Within MACE-MPA-0+D3(BJ) (machine-learned potential), Se [P3121, no. 152] (remark: doubtful: it relaxed to a cell whose proportions differ from the given one's by over 8%) is found to have a volume of the unit cell of 86.16 Å³, a number of atoms in the cell of 3 and a volume per atom of 28.72 Å³.
Within r2SCAN, LaSmSiO5 [P21/c, no. 14] is found to have a volume of the conventional unit cell (Z = 4) of 453.1 Å³.
Within PET-OMat-S (machine-learned potential), WAl4 [I4/m, no. 87] is found to have a volume of the unit cell (Z = 2) of 153.8 Å³.
Within CHGNet 0.3.0 (machine-learned potential), Nb2C [P-3m1, no. 164] is found to have a unit cell volume of 43.21 Å³ and a number of formula units Z of 1.
SrCd3F8 [Pm-3m, no. 221] was studied in PET-MAD-S 1.6 (machine-learned potential), where its unit cell volume (12 atoms) equals 164.3 Å³ and its volume per atom equals 13.69 Å³.
Fe10SnSi [C2/m, no. 12] was studied in PBEsol, where its unit-cell volume (24 atoms) equals 276.5 Å³ and its volume per atom equals 11.52 Å³.
AgAuSn [I4mm, no. 107] was studied in AM05, where its unit cell volume equals 114.9 Å³ and its number of formula units Z equals 2.
B2 RhIn was studied in r²SCAN+SOC, where its cell volume equals 32.88 Å³ and its number of formula units Z equals 1.
Within PET-OMat-S (machine-learned potential), GeSc2Se2Te2 [Imm2, no. 44] is found to have a conventional cell volume (14 atoms) of 375.1 Å³.
Zr3TiIn2C2 [P3m1, no. 156] was studied in PBEsol, where its volume of the conventional unit cell equals 137.0 Å³ and its number of formula units Z equals 1.
Fe5Ir4 [I4/mmm] was studied in PBEsol (remark: not the ground state), where its volume of the unit cell equals 219.7 Å³ and its number of formula units Z equals 2.
Mg18Zn8WO27 [R-3m, no. 166] was studied in r2SCAN, where its unit cell volume (hexagonal axes) equals 1562 Å³, its number of formula units Z equals 3 and its volume per atom equals 9.640 Å³.
Within PBEsol, Cu2Lu2STe3 [C2, no. 5] is found to have a unit cell volume of 379.1 Å³, a number of atoms in the cell of 16 and a volume per atom of 23.69 Å³.
Within r2SCAN, GaAs [P63/mmc, no. 194] is found to have a unit-cell volume of 76.44 Å³ and a number of atoms in the cell of 4.
Within SG4, NiMgGe [P4/nmm, no. 129] is found to have a volume of the conventional unit cell of 92.57 Å³ and a number of formula units Z of 2.
Within r2SCAN, Y5B [C2/m, no. 12] (remark: doubtful: this method may have relaxed the cell to another structure than the given one) is found to have a volume of the conventional unit cell of 353.5 Å³, a number of formula units Z of 2 and a volume per atom of 29.46 Å³.